r²SCAN gives V2RuN (space group P63/mmc) an interband part of Im ε(ω) at a photon energy of 3 eV of 22 and an interband part of Im ε(ω) at a photon energy of 5 eV of 9.4.